Calculated properties

We ran DFT (r2SCAN) on ScMnFeC2 [I-4m2] and found that its hydrostatic bulk modulus is 119 GPa.
We ran DFT (r2SCAN) on Zn3CuSe4 [P-43m] and found that its hydrostatic bulk modulus is 65.7 GPa.
We ran r2SCAN+rVV10 on InBiS3 [P21/m] and found that its hydrostatic bulk modulus is 37.6 GPa.
We ran DFT (r2SCAN) on Pt2TiMgSb2 [I-42d] and found that its hydrostatic bulk modulus is 127 GPa.
We ran r2SCAN+rVV10 on C18H20Ag2N4O6S2 [P-1] and found that its hydrostatic bulk modulus is 13.8 GPa.